Calculated properties

Q: What does r2SCAN+rVV10 give for triclinic C16H8Cl3Cu2N4S4Se4 (#2)?
A: The C11 is 28.4 GPa, the C12 is 8.9 GPa, the C13 is 9.3 GPa, the C22 is 29.0 GPa, the C23 is 18.5 GPa and the C33 is 36.7 GPa.

Q: What does r2SCAN give for hexagonal Zr2CoAl3 (#194)?
A: The C11 is 252 GPa, the C12 is 64.2 GPa, the C13 is 67.4 GPa, the C33 is 247 GPa and the C44 is 94.9 GPa.

Task: estimate the r2SCAN+rVV10 result for orthorhombic Lu(OH)2Cl (#62).
Answer: C44 56.7 GPa, C55 24.9 GPa and C66 33.0 GPa

Q: What does r2SCAN give for Mg6IrIn2 (P-62m)?
A: The C11 is 104 GPa, the C12 is 32.0 GPa, the C13 is 31.0 GPa, the C33 is 89.6 GPa and the C44 is 25.6 GPa.

Task: estimate the r2SCAN result for monoclinic Mg4Ir2In5 (#10).
Answer: C46 3.8 GPa

Task: estimate the r2SCAN result for hexagonal Mg3PdIn3Ge2 (#189).
Answer: C11 108 GPa, C12 59.4 GPa, C13 43.1 GPa, C33 101 GPa and C44 22.2 GPa

Task: estimate the r2SCAN+rVV10 result for C2H7N (P21/c) (remark: elastically unstable).
Answer: C11 19.7 GPa, C12 4.5 GPa, C13 6.4 GPa, C22 23.1 GPa, C23 6.0 GPa and C33 18.4 GPa

Q: What does r2SCAN give for monoclinic Co2Ni5Pt5 (#12)?
A: The C44 is 123 GPa, the C55 is 107 GPa, the C66 is 141 GPa, the C15 is 3.2 GPa, the C25 is -2.2 GPa and the C35 is 2.9 GPa.

Task: estimate the r2SCAN result for monoclinic Y6CAs2 (#14).
Answer: C44 59.5 GPa, C55 37.7 GPa, C66 46.0 GPa, C15 -6.6 GPa, C25 3.3 GPa and C35 -8.9 GPa

Task: estimate the r2SCAN result for Zr7Sn (Fm-3m).
Answer: C11 120 GPa, C12 86.1 GPa and C44 62.0 GPa

Task: estimate the r2SCAN+rVV10 result for AgBi2Se4 (C2/m).
Answer: C46 6.0 GPa

Task: estimate the r2SCAN result for Ti3PdN (Imma).
Answer: C44 89.9 GPa and C66 80.3 GPa

Q: What does r2SCAN+rVV10 give for monoclinic ordered Sn3PSe1.5S0.5 (#12)?
A: The C44 is 48.5 GPa, the C55 is 26.1 GPa, the C66 is 19.3 GPa, the C15 is 13.3 GPa, the C25 is -10.2 GPa and the C35 is -9.1 GPa.

Q: What does r2SCAN+rVV10 give for epsilon-MoO3?
A: The C44 is 46.2 GPa, the C55 is 42.4 GPa, the C66 is 70.7 GPa, the C15 is -4.9 GPa, the C25 is 7.6 GPa and the C35 is 2.7 GPa.

Q: What does r2SCAN give for CrB-type SrGe?
A: The C11 is 88.9 GPa, the C12 is 24.3 GPa, the C13 is 24.5 GPa, the C22 is 74.1 GPa, the C23 is 19.9 GPa and the C33 is 81.3 GPa.

Q: What does r2SCAN give for α-Na2IrO3?
A: The C44 is 49.9 GPa, the C55 is 50.0 GPa, the C66 is 60.0 GPa, the C15 is -12.0 GPa, the C25 is 15.9 GPa and the C35 is 1.9 GPa.

Task: estimate the r2SCAN result for Ta2Al4C5 (R-3m).
Answer: C11 448 GPa, C12 149 GPa, C13 97.1 GPa, C33 426 GPa, C44 146 GPa and C14 0.2 GPa

Q: What does r2SCAN give for tetragonal ScNiIr2 (#123)?
A: The C11 is 353 GPa, the C12 is 160 GPa, the C13 is 184 GPa, the C33 is 298 GPa, the C44 is 142 GPa and the C66 is 154 GPa.

Task: estimate the r2SCAN result for LaRh2IrAl4 (R-3m).
Answer: C11 251 GPa, C12 91.4 GPa, C13 63.5 GPa, C33 161 GPa, C44 67.9 GPa and C14 -22.2 GPa

Q: What does r2SCAN give for tetragonal Ti5MoPt2 (#139)?
A: The C11 is 259 GPa, the C12 is 123 GPa, the C13 is 125 GPa, the C33 is 281 GPa, the C44 is 63.4 GPa and the C66 is 40.8 GPa.

Q: What does r2SCAN give for triclinic NiSi4P4 (#1)?
A: The C45 is 1.8 GPa, the C46 is 2.5 GPa and the C56 is 0.3 GPa.

Task: estimate the r2SCAN result for tetragonal ZnGa4Al15 (#123).
Answer: C11 119 GPa, C12 60.9 GPa, C13 68.5 GPa, C33 119 GPa, C44 29.1 GPa and C66 29.9 GPa

Task: estimate the r2SCAN+rVV10 result for orthorhombic C4H8Br4O2Sn (#60).
Answer: C11 19.6 GPa, C12 10.4 GPa, C13 12.5 GPa, C22 24.1 GPa, C23 12.2 GPa and C33 31.7 GPa

Q: What does r2SCAN+rVV10 give for triclinic C4H6ON2S2 (#2)?
A: The C45 is -0.1 GPa, the C46 is -0.8 GPa and the C56 is -5.1 GPa.

Task: estimate the r2SCAN result for monoclinic MgSn(SO4)2 (#12).
Answer: C11 79.9 GPa, C12 43.5 GPa, C13 29.1 GPa, C22 158 GPa, C23 56.7 GPa and C33 103 GPa

Task: estimate the r2SCAN result for cubic La3Pd6Cu2 (#229).
Answer: C11 119 GPa, C12 76.6 GPa and C44 45.5 GPa

Q: What does r2SCAN+U and HSE06 give for monoclinic Sr4LaMn5O13 (#6)?
A: The C46 is -0.9 GPa.

Task: estimate the r2SCAN result for Mg2PtZn (Cmcm).
Answer: C44 20.1 GPa, C55 35.9 GPa and C66 45.7 GPa

Task: estimate the r2SCAN result for Zn4BeS5 (I-4m2).
Answer: C11 144 GPa, C12 35.5 GPa, C13 65.6 GPa, C33 119 GPa, C44 53.6 GPa and C66 25.7 GPa

Q: What does r2SCAN give for monoclinic Sc2RhGa2 (#12)?
A: The C44 is 64.8 GPa, the C55 is 61.6 GPa, the C66 is 48.4 GPa, the C15 is 0.2 GPa, the C25 is 12.1 GPa and the C35 is -0.4 GPa.

Task: estimate the r2SCAN+rVV10 result for monoclinic RbBaAsS4 (#11).
Answer: C44 11.7 GPa, C55 12.0 GPa, C66 8.3 GPa, C15 -10.4 GPa, C25 0.2 GPa and C35 -0.9 GPa

Q: What does r2SCAN give for RhPd5Zn6 (Cmmm)?
A: The C44 is 92.3 GPa, the C55 is 91.8 GPa and the C66 is 42.9 GPa.